Calculated properties

According to r2SCAN+D3(BJ), Br substituting for N in pyrite-type PdN2 in Pa-3 (1 in 32) (remark: doubtful) has a substitution energy of 2.6 eV.
According to HSE06, phosphorus on the oxygen site ($\mathrm{P_{O}}$) (5-fold site) in magnesium metavanadate in C2/m (site fraction 1/36) (remark: doubtful: it includes the strain energy of another functional's geometry) has a substitution energy of 4.8 eV.
According to PBEsol, barium on the calcium site ($\mathrm{Ba_{Ca}}$) in cotunnite-type calcium difluoride (site fraction 1/8) has a substitution energy of 0.6 eV.
According to r2SCAN, gallium on the lead site ($\mathrm{Ga_{Pb}}$) (site 2 of 3) in ordered PbS$_{0.25}$Se$_{0.75}$ in Imm2 (site fraction 1/16) has a substitution energy of 1.1 eV.
According to r2SCAN, Si substituting for Mg in post-perovskite MgGeO3 in Cmcm (1 in 6) has a substitution energy of 4.7 eV.
At the LDA level, antimony on the lead site ($\mathrm{Sb_{Pb}}$) in intermetallic TiPdPb in F-43m (site fraction 1/8) (remark: doubtful: it includes the strain energy of another functional's geometry) shows a substitution energy of -0.6 eV.
According to MACE-MPA-0 (machine-learned potential), copper on the palladium site ($\mathrm{Cu_{Pd}}$) in palladium platinum nickel germanide PdPtNi$_2$Ge$_2$ in P4mm (site fraction 1/4) has a substitution energy of 1.0 eV.
At the PET-OMat-S (machine-learned potential) level, Zr substituting for Nb in TiNbCo4Al2 in P-4m2 (1 in 4) shows a substitution energy of -0.4 eV.
According to HSE06, germanium on the zinc site ($\mathrm{Ge_{Zn}}$) in zinc orthosilicate in I-42d (site fraction 1/8) (remark: doubtful: it includes the strain energy of another functional's geometry) has a substitution energy of 2.7 eV.
According to WC, zinc on the gallium site ($\mathrm{Zn_{Ga}}$) (site 3 of 6) in As5 Ga6 P1 in Pm (site fraction 1/12) (remark: doubtful: it includes the strain energy of another functional's geometry) has a substitution energy of 0.6 eV.
According to r2SCAN+SOC, hafnium on the calcium site ($\mathrm{Hf_{Ca}}$) in calcium rhodium germanide CaRh$_2$Ge$_2$ in I4/mmm (site fraction 1/5) (remark: doubtful: it includes the strain energy of another functional's geometry) has a substitution energy of 1.6 eV.